First-principles data

According to DFT-HSE06, CrF$_4$ in P2$_1$/c has a largest unsigned sphere-projected magnetic moment among chromium sites of 1.61 μ_B.
According to HSE06 + SOC, holes in kieserite-type MgSeO4·H2O in C2/c has a Seebeck coefficient α for a doping density of 1e+18/cm³ at 900 K of 824 μV/K, a Seebeck coefficient α for a doping density of 1e+19/cm³ at 900 K of 626 μV/K, a Seebeck coefficient α for a doping density of 1e+20/cm³ at 900 K of 428 μV/K and a Seebeck coefficient α for a doping density of 1e+21/cm³ at 900 K of 236 μV/K.
According to DFT-r2SCAN, Ta$_5$V$_3$ in P4/mmm (+2% (001) biaxial strain, out-of-plane dimension fixed) has a density of states within about 0.2 eV of the Fermi energy of 1.637 states/eV per atom and a ⟨σ$_∥$⟩ (tension positive) of 7.921 GPa.
According to r2SCAN with HSE06 band edges, AuSn on SiGe(001) (remark: this method failed its lab check) has an n-SBH of 0.79 eV and a p-SBH of 0.25 eV.
According to DFT-r2SCAN, GeMgSr in Pnma (for T = 300 K) has a lattice contribution to the thermal conductivity along a within one grain of size 100 nm of 2.3 W/mK, a b-axis lattice thermal conductivity of a single 100 nm grain of 2.7 W/mK and a c-axis κ$_{ph}$ within one 100 nm crystallite of 2.1 W/mK.
At the r2SCAN+rVV10 level, GeBr2 in Cmce shows a CB effective mass m$_n$* within the layers of 0.29 mₑ, an electron effective mass for density of states calculations of 0.50 mₑ, an effective density of states for electrons at T = 300 K of 8.9e+18 cm⁻³, an energy difference between the first and second conduction bands of 0.06 eV, a hole effective mass of 1.1 mₑ and an in-plane hole mass of 1.1 mₑ.
At the DFT-r2SCAN level, BaNi$_3$ in P6$_3$/mmc shows a heat of formation of 0.02 eV per atom.
At the r2SCAN+rVV10 level, AuRb$_3$Te$_2$ in R$\bar{3}$c shows a C11 of 22.3 GPa, a C12 of 13.2 GPa, a C13 of 10.0 GPa, a C33 of 23.6 GPa, a C44 of 3.0 GPa and a C14 of -0.5 GPa.
At the DFT-PBEsol level, Pb$_4$SeTe$_3$ in Cmmm shows a lowest q = 0 optical phonon frequency ν$_{opt}$ (minus sign if imaginary) of 18.30 cm⁻¹.
According to DFT-r2SCAN, La$_3$Ni$_2$Si$_4$Zn$_2$ in Immm has an imaginary part of the dielectric constant due to interband transitions at 3 eV of 11 and an imaginary part of the dielectric constant due to interband transitions at 5 eV of 8.4.
According to DFT-PBEsol, AuCo$_4$Sc in F$\bar{4}$3m (remark: doubtful) has a density of states within about 0.2 eV of the Fermi energy of 1.299 states/eV per atom.
According to DFT-r2SCAN, CuInLa$_2$ in P4/mmm has a per-atom electron population of the occupied In(5s) states of 1.2, a centroid of the occupied In 5s PDOS (E$_F$ = 0) of -5.28 eV, a per-atom electron population of the occupied In(5p) states of 2.0 and a centroid of the occupied In 5p PDOS (E$_F$ = 0) of -1.44 eV.
At the DFT-r2SCAN level, CoIr$_2$Mn in C2/m shows a maximum atomic magnetic moment μ$_{max}$ of 3.59 μ_B, a magnetic polarization J of 0.79 T, a Fermi-level spin polarization magnitude of 13 % and a min(E$_{non}$-FM) − E$_{FM}$ of -107 meV per magnetic atom.
At the DFT-r2SCAN level, As$_2$NiSr in Cmcm shows a bandwidth of hyperbolic dispersion of 0.00 eV and an average imaginary part of the interband relative permittivity (800–2500 nm) of 28.
At the r2SCAN with HSE06 band edges level, interstitial Ta in Ba5Ta4O15 in P-3m1 (remark: further charges may be stable) shows a (3+/5+) level relative to the valence band maximum of 3.31 eV, a (3+/5+) level's depth below the conduction band minimum of 1.21 eV and a (2+/3+) level relative to the valence band maximum of 4.32 eV.
At the DFT-r2SCAN level, calcite-type BInO$_3$ in R$\bar{3}$c (for T = 300 K) shows a lattice contribution to the thermal conductivity along a within one grain of size 100 nm of 10 W/mK, a b-axis lattice thermal conductivity of a single 100 nm grain of 10 W/mK and a c-axis κ$_{ph}$ within one 100 nm crystallite of 8.8 W/mK.
According to r2SCAN with HSE06 band edges, a Na self-interstitial ($\mathrm{Na_{i}}$) in Be$_2$K$_2$Na$_4$O$_5$ in P4$_2$/mnm (Δμ at the growth limit of lowest defect ΔH$_f$) has a formation energy E$_f$ of the defect with charge +1 for a Fermi level at the top of the valence band of -0.92 eV and a formation energy E$_f$ of the defect with charge 0 for a Fermi level at the top of the valence band of 3.09 eV.
At the rVV10 level, WMo2S2Se4 in Cm (+1.2% uniaxial strain along [010]) shows a lowest q = 0 optical phonon frequency ν$_{opt}$ (minus sign if imaginary) of 89.38 cm⁻¹.
At the DFT-PBEsol level, TiVTaC3 in Imm2 shows a density of 8.823 g/cm^3, an avg. NN distance r$_{NN}$ of 2.122 Å, an a of 3.039 Å, a unit-cell parameter b of 4.304 Å, a unit cell dimension c of 9.087 Å and a mean bond length between the V site and its 6 nearest neighbours of 2.129 Å.
At the DFT-r2SCAN level, PtAg3Au4 in Immm shows an absorption cross section per particle volume (C$_{abs}$/V) for a small sphere immersed in water, 400 to 700 nm of 29 μm²/μm³ and an absorption cross section per particle volume (C$_{abs}$/V) for a small sphere immersed in water, 700 to 1350 nm of 3.1 μm²/μm³.
At the DFT-r2SCAN level, BaBi$_7$O$_{24}$Ti$_6$ in P1 shows a zz component of the Ba electric-field-gradient tensor in its principal axis system of -2.09 ×10²¹ V/m², a η$_Q$(Ba) of 0.92, an absolute value of eQV_zz/h at the barium nucleus of 11.9 MHz and a max. NQR freq. (Ba) of 6.75 MHz.
According to DFT-r2SCAN, FHgN in P2$_1$/c has a r²SCAN energy gap without spin-orbit interaction of 2.36 eV.
According to SevenNet-l3i5 (machine-learned potential), C$_3$MoNbW in Pm has a G$_{VRH}$ of 162.3 GPa, a VRH Young's modulus of 413.3 GPa, a Poisson's ratio (Voigt–Reuss–Hill average) of 0.273, a longitudinal acoustic velocity (polycrystalline average) of 7.020 km/s, a polycrystalline shear wave velocity of 3.922 km/s and a Debye temperature (elastic) of 589.5 K.
According to r2SCAN+rVV10 shifted to the HSE06 gap, C$_6$H$_{14}$N$_2$O$_2$Si in P$\bar{1}$ has a static refractive index n(0) of 1.59, a high-frequency relative permittivity of 2.52, an index of refraction n for 589 nm light of 1.61, a static electronic birefringence of 0.165, a Δn at 589 nm of 0.179 and an Abbe number V$_d$ of 46.
According to DFT-PBEsol, the (11$\bar{2}$0) AgAu$_2$RhSc$_4$ surface in R$\bar{3}$m (11.8 Å thick) has a calculated energy gap of 0.00 eV.
At the r2SCAN with HSE06 band edges level, interstitial La in orthorhombic LaScO3 in Pnma (in the growth that favours it most) (remark: further charges may be stable) shows a formation energy E$_f$ of the defect with charge +3 for a Fermi level at the top of the valence band of -5.24 eV, a formation energy E$_f$ of the defect with charge +1 for a Fermi level at the top of the valence band of 3.44 eV, a formation energy E$_f$ of the defect with charge 0 for a Fermi level at the top of the valence band of 8.19 eV and a formation energy E$_f$ of the defect with charge -1 for a Fermi level at the top of the valence band of 12.83 eV.
At the DFT-r2SCAN level, Ta3Ag2 in I4/mmm (on the lattice of Ta3Cu2) shows an avg. NN distance r$_{NN}$ of 2.708 Å and a mean bond length between the Ag site and its 14 nearest neighbours of 2.902 Å.
At the r2SCAN + SOC level, KRbTe$_2$Tl$_2$ in P$\bar{3}$m1 shows a spin splitting of the valence band of 0.00 meV, a spin-splitting parameter α of the valence band of 0.00 eV Å, an energy separation of the spin-split conduction bands of 0.00 meV and a k-linear conduction-band spin-splitting coefficient of 0.00 eV Å.
At the DFT-r2SCAN level, Y5ZrZn6 in Cmmm shows an atomic volume of 21.8 Å3/atom.
According to DFT-r2SCAN, the a-Al$_2$O$_3$/Pt$_3$Ti interface (remark: a learned potential made the glass; this method failed a lab check: effective work function on HfO₂) has an effective work function of the metal on the dielectric of 4.88 eV.
When O4SnZn2 (Fd-3m) is measured, the surface ionisation energy is 7.94 eV. At the DFT-HSE06 level, the (310) O$_4$SnZn$_2$ surface in Cmmm (outermost layer half a layer of O, subsurface Zn, half a layer of O and Sn, from the bulk band edges) shows a surface ionization potential (IP) of 8.74 eV.
At the DFT-r2SCAN level, a random alloy of AgAl$_{0.733}$Sc$_{0.267}$O$_2$ in R$\bar{3}$m shows a heat of formation of -2.24 eV per atom.